crystal; space group; system; theory; remark; result
tetragonal IrRhCo2; P4mm, tetragonal; -; r2SCAN meta-GGA; -; "mean Bader basin volume V_Bader of Co 10.5 Å³; mean Bader basin volume V_Bader of Rh 13.9 Å³; mean Bader basin volume V_Bader of Ir 15.4 Å³"
hexagonal BiPbRb; P63mc, hexagonal; on the lattice of RbSnBi; DFT (PBEsol); -; "elastic stiffness c33 29.46 GPa; elastic stiffness c44 12.62 GPa; Poisson's ratio ν_H in the Hill approximation 0.289; longitudinal wave velocity of the polycrystalline aggregate 2.303 km s⁻¹; transverse elastic wave velocity in the polycrystal 1.254 km s⁻¹; Debye temperature from elastic wave velocities 121.9 K"
triclinic CdBrCl2; P-1, triclinic; -; HSE06 hybrid DFT; -; theoretical band gap 2.68 eV
tetragonal LaBa3B24; P4/mmm, tetragonal; (100) facet, Ba3La-terminated, with 4 B beneath; r2SCAN meta-GGA; -; work function Φ 1.75 eV
monoclinic Zr3Hf4N8; C2/m, monoclinic; -; r2SCAN meta-GGA; -; V/N 12.4 Å3/atom
orthorhombic Zn2ScY2; Immm, orthorhombic; -; r2SCAN meta-GGA; -; "interband ε_2 at 0.5 eV 57; interband ε_2 at 0.75 eV 39; interband ε_2 at 1 eV 28; interband ε_2 at 1.25 eV 23; interband ε_2 at 1.5 eV 16; interband ε_2 at 2 eV 12"
triclinic NbS2ICl; P-1, triclinic; -; r2SCAN+rVV10 shifted to the HSE06 gap; -; "theoretical optical absorption onset relative to E_g 0.31 eV; direct absorption onset at α = 10 μm⁻¹ 3.36 eV; direct absorption coefficient at 589 nm 0.00 per μm; theoretical maximum power conversion efficiency of a 0.5 μm thick solar cell from direct absorption 9.2 %"
monoclinic Zn4Ag4ScYSr2; C2/m, monoclinic; -; r2SCAN+rVV10+SOC; -; theoretical band gap 0.00 eV
YPt5As; P4/mmm; -; r2SCAN meta-GGA; -; "shear modulus G 57.4 GPa; Young modulus 157 GPa; Poisson's ratio σ 0.36; ρ 15.9 g/cm^3; K 192 GPa; universal anisotropy index A^U 0.54"
orthorhombic Ca3B2N4; Immm, orthorhombic; -; r2SCAN meta-GGA; -; theoretical band gap 1.79 eV
cubic Bi12Ir4Li; Im-3, cubic; (310) facet; r2SCAN+rVV10; perhaps lowered by a distortion; E_surf 0.96 J m⁻²
ScNbO4; Pnc2; -; r2SCAN meta-GGA; -; ε_s 25.2
trigonal HgTlSbBr6; P312, trigonal; -; DFT (PBEsol); -; "hole effective mass m_h* harmonically averaged over directions 3.026 m_e; Hill shear modulus 4.50 GPa; VRH-averaged elastic modulus E 12.33 GPa; elastic stiffness c11 27.63 GPa; elastic stiffness c12 16.84 GPa"
SrCu4In; F-43m; -; SevenNet-0 (machine-learned potential); without LO-TO splitting; highest-frequency Γ mode without LO–TO splitting 216 cm-1
monoclinic hafnium dioxide; P21/c, monoclinic; lanthanum–lithium complex (La_Hf–Li_i); r2SCAN meta-GGA; -; "binding energy of the complex (energy released on pairing) for (La_Hf–Li_i)^+ formed from La_Hf^0 + Li_i^+ 0.23 eV; binding energy of the complex (energy released on pairing) for (La_Hf–Li_i)^0 formed from La_Hf^- + Li_i^+ 0.35 eV"
hexagonal NbTi5; P6/mmm, hexagonal; -; DFT (PBEsol); -; "elastic stiffness c33 260.2 GPa; elastic stiffness c44 36.76 GPa; maximum phonon frequency at Γ (simulation cell) 286.3 cm-1; Poisson's ratio ν_H in the Hill approximation 0.352; longitudinal wave velocity of the polycrystalline aggregate 5.811 km s⁻¹; transverse elastic wave velocity in the polycrystal 2.775 km s⁻¹"